formula & space group & functional & cell volume V [Å³] & number of formula units Z & volume per atom [Å³] \\
\hline
Cs$_2$MgSiO$_4$ & I$\bar{4}$, tetragonal & r2SCAN & 277.1 & 2 & 17.32 \\